Compound & Symmetry & Theory & Remark & Result \\
\hline
CdPdO2 & Pmna & r²SCAN & - & net magnetic moment 0.00 μB per formula unit \\
NaIn2Bi & Pmma & r2SCAN+rVV10 & - & magnetic moment 0.00 μB per formula unit \\
hexagonal Ba$_{10}$O(PO$_4$)$_6$ & P$\bar{6}$ & r²SCAN & - & M$_{tot}$ 0.00 μB per formula unit \\
tetragonal BaSi$_2$Se$_5$ & I$\bar{4}$2d & r²SCAN & - & net moment 0.00 μB/formula unit \\
orthorhombic Li$_4$FeP$_2$ & Immm & vdW-DF2 & another spin order may be lower & total spin moment 2.52 μB per formula unit \\
WMnCo2P2 & Pmn21 & r²SCAN & another spin order may be lower & magnetic moment 4.49 μB per formula unit \\
monoclinic Sr$_3$Os$_2$Tc$_2$O$_{12}$ & Cm & r²SCAN & - & magnetic moment 0.00 μB/formula unit \\
trigonal Bi$_7$AlGe$_8$Te$_{20}$ & P3m1 & r2SCAN+D4 & - & magnetic moment 0.00 μB per formula unit \\
Rb3WN3 & C2/m & PBE & - & M$_{tot}$ 0.00 μB per formula unit \\
WReS2Se2 & P-6m2 & PBE & - & magnetic moment 0.23 μB/formula unit \\
rhombohedral Ag$_3$ReO$_5$ & R$\bar{3}$ & r²SCAN & - & magnetic moment 0.00 μB/formula unit \\
cubic Pt$_7$Ni & Fm$\bar{3}$m & mBEEF & other calculations of this phase find no net moment & magnetic moment 2.37 μB per formula unit \\
trigonal Cr$_2$MnP$_3$ & P$\bar{3}$m1 & SCAN & doubtful; another spin order may be lower & total spin moment 1.58 μB/formula unit \\
triclinic NbS$_2$I$_2$ & P$\bar{1}$ & HSEsol & - & total magnetic moment 0.00 μB/formula unit \\
cubic TiNbMn$_4$ & F$\bar{4}$3m & LDA & another spin order may be lower & magnetic moment 1.50 μB per formula unit \\
cubic Cs$_2$TlBF$_6$ & Fm$\bar{3}$m & r²SCAN & - & total spin moment per formula unit 0.00 μB \\